Simulation summary

La4SiSbTe2 (P2/m) | r2SCAN+rVV10 | elastic tensor component C46 20.4 GPa
Sr2NiN2 (I4/mmm) | DFT-r2SCAN | gravimetric heat capacity at constant volume (298 K) 0.406 J g⁻¹ K⁻¹
Ba2TiSe3S (Immm) | HSE06 with spin–orbit coupling | n_i at 300 K 1.6e+16 cm⁻³ | n_i at 600 K 1.7e+18 cm⁻³ | n_i at 900 K 1.1e+19 cm⁻³
CsCdAlF6 (Imma) | DFT-r2SCAN | V_zz at the Al nucleus 1.48 ×10²¹ V/m² | EFG asymmetry (Al) 0.05 | size of the Al NMR quadrupolar coupling C_Q 5.24 MHz | position of the highest-frequency peak in the aluminum NQR spectrum 1.57 MHz
La2PdSn (Amm2) | DFT-r2SCAN | unscreened Drude plasma energy 2.11 eV | smallest principal value of unscreened ħω_p 1.27 eV | energy of the lowest plasmon mode 11.92 eV | −ε_1/ε_2 at 633 nm 0.01 | solar absorptivity of the opaque material 48 % | luminous transmittance T_lum for a 10 nm thin film 33 %
WCl6 (R-3), at 3 GPa | HSE06+D3 | lattice parameter a 5.863 Å | cell parameter along the c axis 16.12 Å | mass per unit volume 4.115 g/cm^3 | nearest-neighbor distance averaged over all atoms 2.269 Å | shortest Cl–neighbor distance in the first coordination shell 2.269 Å | distance from chlorine to the furthest atom in its first coordination sphere 2.269 Å [experiment: WCl6 (rhombohedral, R-3) at ambient pressure: density 3.52 g/cm³ (298 K); WCl6 (α, R-3) at ambient pressure: a = 6.1, c = 16.71 Å]
GaCrSnO6 (P4_2nm) | r2SCAN+U | bulk modulus divided by modulus of rigidity 2.06 | longitudinal wave speed c_L 7.59 km/s | sound velocity v_T (shear mode) 4.12 km/s | average sound velocity 4.60 km/s | Debye temperature (Θ_D) 627 K | minimum lattice thermal conductivity 1.8 W/(m·K)
CuSnIrS4 (Imma), electron carriers | r2SCAN with spin–orbit coupling (remark: The undoped crystal's own electrons and holes change the coefficient by 10 μV/K or more up to 10¹⁸ per cm³ at 900 K, and the second set's often at heavier doping and lower temperature too. Those values hang on the gap, and on giving electrons and holes the same relaxation time. r2SCAN usually makes a gap too narrow. HSE06 gives these bands a gap of 1.54 eV) | thermopower at 600 K for a doping level of 1e+18 cm⁻³ -502 μV K⁻¹ | thermopower at 600 K for a doping level of 1e+19 cm⁻³ -307 μV K⁻¹ | thermopower at 600 K for a doping level of 1e+20 cm⁻³ -143 μV K⁻¹ | thermopower at 600 K for a doping level of 1e+21 cm⁻³ -84 μV K⁻¹
tantalum(V) oxide (Pbam), hole transport | r2SCAN with spin–orbit coupling (remark: The holes are so heavy that they may hop rather than move in bands, which the calculation assumes) | maximum S²σ/τ at 300 K 9.2 ×10¹⁰ W/(m K² s) | maximum S²σ/τ at 600 K 16 ×10¹⁰ W/(m K² s) | maximum S²σ/τ at 900 K 21 ×10¹⁰ W/(m K² s)
AlB2P3 (P3m1), at p = 12 GPa | DFT (LDA) | lowest Γ-point phonon frequency excluding acoustic modes (imaginary reported as negative) 88.99 cm-1
LaZn2Al5 (Immm) | DFT-r2SCAN | interband imaginary permittivity ε″ at 0.5 eV 89 | interband imaginary permittivity ε″ at 0.75 eV 55 | interband imaginary permittivity ε″ at 1 eV 51 | interband imaginary permittivity ε″ at 1.25 eV 47 | interband imaginary permittivity ε″ at 1.5 eV 38 | interband imaginary permittivity ε″ at 2 eV 30
V2Mn3CoGa2 (R3m) | DFT-r2SCAN | net spin moment 0.96 μ_B/atom
F-43m AlP(100) on Fm-3m SrTe(100) | r2SCAN+rVV10 | W_sep 0.75 J/m2 | closest atomic contact across the interface 2.62 Å | interfacial dipole shift 1.10 eV
LiYbAs (Pnma) | DFT-r2SCAN | 5d-projected electron count per Yb site in the occupied bands 1.7 | 4f-projected electron count per Yb site in the occupied bands 13.9 | centre of gravity of the occupied Yb 4f states with respect to the Fermi energy -0.25 eV | 4s-projected electron count per As site in the occupied bands 1.4 | centre of gravity of the occupied As 4s states with respect to the Fermi energy -11.36 eV | 4p-projected electron count per As site in the occupied bands 4.1
F-43m GaN(110) on Fddd Ag2SO4(011) | r2SCAN+rVV10 | W_sep 1.40 J/m2 | closest atomic contact across the interface 2.04 Å | interfacial dipole shift 0.708 eV
PdPtSi (P-62m) | DFT-r2SCAN | unscreened plasma frequency 3.84 eV | root-mean-square Fermi velocity 6.86 ×10⁵ m/s | ρλ 23.5 ×10⁻¹⁶ Ω m² | ω_p,min 3.65 eV | largest principal plasma frequency 4.19 eV | electrical resistivity times electron mean free path (ρ·λ) for transport along the best axis 18.7 ×10⁻¹⁶ Ω m²
MnGeO4 (Cmmm) | r2SCAN+U | rms displacement u_rms of O along [100] at T = 298 K 0.068 Å | b-axis RMS displacement of O at 298 K 0.066 Å | √⟨u_c²⟩ of O at 298 K 0.055 Å
Tl2HgNpCl8 (P2/m) | r2SCAN+U | nearest-neighbour Hg–Cl distance 2.31 Å | nearest-neighbour Np–Cl distance 2.62 Å | nearest-neighbour Tl–Cl distance 3.09 Å
Tl4PbTe3 (I4/mcm) | r2SCAN+D3 | ΔH_f -0.40 eV/atom
LaTaN3 (Cm) | r2SCAN with spin–orbit coupling | hole-band spin splitting 5 meV | valence-band spin-splitting coefficient α 0.10 eV Å | conduction band spin-splitting energy 32 meV | conduction band spin splitting parameter α_c 0.37 eV Å
Co3Rh2Pt2 (C2/m) | DFT-r2SCAN | total DOS at the Fermi energy calculated with SOC 0.94 per eV per atom | cohesive energy per atom with spin-orbit coupling (SOC) 5.01 eV/atom
MgGeP2 (101) (I-42d) on AgAlS2 (101) (I-42d), coincidence cell 2 | r2SCAN+rVV10 with dielectric-dependent hybrid r2SCAN band edges (remark: this method missed its lab check) | barrier height for holes going from MgGeP2 to AgAlS2 0.65 eV | barrier height for electrons going from AgAlS2 to MgGeP2 -0.89 eV
Sc4RhAgAu2 (R-3m) | DFT-r2SCAN | ΔH_f -0.75 eV/atom
AlTaO4 (Pbcn), Al on Ta's site | r2SCAN with HSE06 band edges (remark: further charges may be stable) | unpaired-spin count for q = 0 2 | unpaired-spin count for q = -1 1 | unpaired-spin count for q = -2 0.00
Sc2TiPt3 (Immm) | r2SCAN+rVV10 | atomic volume 17.4 A^3/atom
(023) AlTi2O5 surface (Cmcm), terminated by O over 2 O | DFT-r2SCAN | isotropic part of the surface stress tensor (positive for tension) 2.8 N/m
Mn2ScInO6 (R3) | r2SCAN with spin–orbit coupling | μ₀M_spin 0.83 T
UO3 (Pm-3m) | DFT-HSE06 | net spin moment 0.00 μ_B/atom
BaSr2BiN (P4/mmm) | r2SCAN+rVV10 | 2p-projected electron count per N site in the occupied bands 4.9 | centre of gravity of the occupied N 2p states with respect to the Fermi energy -1.47 eV
Ba2BiTaO6 (R-3) | DFT-PBEsol | mass per unit volume 8.126 g/cm^3 | nearest-neighbor distance averaged over all atoms 2.165 Å | lattice parameter a 6.075 Å | cell parameter along the c axis 14.59 Å | shortest interatomic distance involving Bi 2.337 Å
AgBiIn4S8 (R3m) | DFT-r2SCAN | nearest-neighbour In–S distance 2.50 Å | nearest-neighbour Ag–S distance 2.51 Å | nearest-neighbour Bi–S distance 2.70 Å
calcium hafnium oxide (R-3) | DFT-r2SCAN | m_h (∥ ab) 2.7 m_e | hole effective mass along c 8.2 m_e